DFT results

According to r²SCAN, Sc$_{4}$Sb$_{3}$ in #220 has a T$_{ord}$ (mean field) of 739 K, a Curie-Weiss temperature θ$_{CW}$ of 739 K and a magnon band width of 848 meV.